When BaPtC₃ (space group No. 191) is calculated with r²SCAN, harmonic, at constant volume, the C_V(298 K) from r2SCAN harmonic phonons is 76.5 J/(mol K). When L11 PtCu is calculated with PBEsol, the lowest ω_opt(Γ) (< 0 if imaginary) is 113.7 1/cm, the isotropically averaged linear thermal expansion coefficient (TEC) at 300 K is 9.867 ppm/K, the CTE perpendicular to c at 300 K is 7.752 ppm/K, the linear thermal expansivity along c at 300 K is 14.10 ppm/K, the Grüneisen coefficient at a temperature of 300 K is 2.272 and the heat capacity at 300 K under constant pressure is 49.28 J/(mol K). When Ba3Bi2 (space group P-3m1) is calculated with PBEsol, harmonic, the upper bound over lower bound of the lowest phononic bandgap from DFT-PBEsol (taken as 1 without a gap) is 1, the E_ZPE from PBEsol phonons is 12.0 meV/atom, the vibrational entropy at 298 K (PBEsol) is 280.5 J/(mol K) and the vibrational heat capacity at 298 K from PBEsol harmonic phonon calculations is 123.5 J/(mol K). We ran PBEsol on ordered ZnTe₀.₅Se₀.₅ (space group No. 115) and found that its isotropically averaged linear thermal expansion coefficient (TEC) at 300 K is 7.817 ppm/K, its Grüneisen coefficient at a temperature of 300 K is 0.849, its heat capacity at 300 K under constant pressure is 48.04 J/(mol K) and its entropy at 298.15 K is 77.50 J/(mol K). When LaSbBr₆ (space group No. 143) is calculated with r²SCAN, harmonic, the first phonon band gap edge ratio from r2SCAN (upper/lower, 1 when there is no gap) is 1.14, the zero-point energy E_ZP from r2SCAN phonons is 18.7 meV/atom and the DFT (r2SCAN) vibrational entropy at T = 298 K is 384.8 J/(mol K). We ran PBEsol, harmonic on Ca₃Y₅Cu₂Zn₂ (space group No. 123) (element: Ca) and found that its upper bound over lower bound of the lowest phononic bandgap from DFT-PBEsol (taken as 1 without a gap) is 1, its E_ZPE from PBEsol phonons is 21.0 meV/atom, its vibrational entropy at 298 K (PBEsol) is 505 J/(mol K), its phonon band centre of the Ca sublattice (DFT-PBEsol) is 128 1/cm and its average force constant of the Ca atoms from DFT-PBEsol is 43 N/m. We ran PBEsol, harmonic on CsCu2SCl (space group R-3m) (element: Cu) and found that its upper bound over lower bound of the lowest phononic bandgap from DFT-PBEsol (taken as 1 without a gap) is 1.63, its E_ZPE from PBEsol phonons is 27.6 meV/atom, its vibrational entropy at 298 K (PBEsol) is 218.0 J/(mol K), its vibrational heat capacity at 298 K from PBEsol harmonic phonon calculations is 116.5 J/(mol K) and its phonon band centre of the Cu sublattice (DFT-PBEsol) is 136 1/cm. When PbGe (space group No. 216) is calculated with PBEsol, the isotropically averaged linear thermal expansion coefficient (TEC) at 300 K is 6.212 ppm/K, the Grüneisen coefficient at a temperature of 300 K is 0.610, the heat capacity at 300 K under constant pressure is 48.64 J/(mol K) and the entropy at 298.15 K is 92.08 J/(mol K). When NaAgBi₂S₄ (space group No. 5) is calculated with PBEsol, harmonic, the vibrational entropy at 298 K (PBEsol) is 312.8 J/(mol K), the PBEsol-calculated frequency of the lowest-lying cell-doubling phonon (negative for an unstable mode) is 18 1/cm, the highest Γ-point phonon frequency without LO-TO splitting (PBEsol) is 254 1/cm, the centroid of the PBEsol phonon density of states is 137 1/cm, the E_ZPE from PBEsol phonons is 25.6 meV/atom and the upper bound over lower bound of the lowest phononic bandgap from DFT-PBEsol (taken as 1 without a gap) is 1. When CeMoBO6 (space group P21/c) is calculated with harmonic phonons (r²SCAN+U, with PBEsol+U's Born charges), the phonon entropy at 298 K calculated with r²SCAN+U is 177.3 J/(mol K), the r2SCAN+U frequency of the lowest cell-doubling zone-boundary phonon (imaginary modes listed as negative) is 38 1/cm, the ω_upper/ω_lower of the lowest-lying phonon gap (r2SCAN+U, 1 if none) is 1.08, the max. phonon frequency at q = 0 (r2SCAN+U, without NAC) is 1450 1/cm, the frequency of the most unstable phonon mode from r²SCAN+U (negative, or 0 if all modes are stable) is 0 1/cm and the lowest ω_opt(Γ) (r2SCAN+U, < 0 if imaginary) is 55 1/cm. When SrLaTiO₄ (space group No. 63) (double counting: following, kelvin: 600) is calculated with PBEsol+DMFT at 600 K, the share of the density of states projected onto magnetic ions at the poorer gap edge in dynamical mean-field theory (0 if there is no gap or a wide band sets it) is 0.0 % and the electronic heat capacity coefficient by DMFT is 25.9 mJ/(mol K²). When Ca(HF₂)₂ (space group No. 70) is calculated with r²SCAN, harmonic, the r2SCAN frequency of the lowest optical mode at Γ (negative values denote imaginary frequencies) is 56 1/cm, the DFT (r2SCAN) frequency of the lowest-lying period-doubling lattice mode (imaginary taken as negative) is 70 1/cm, the softest unstable phonon frequency calculated with the r2SCAN functional (negative, or 0 if there is none) is 0 1/cm, the maximum phonon frequency (r2SCAN) is 2001 1/cm and the DFT (r2SCAN) vibrational entropy at T = 298 K is 133.0 J/(mol K).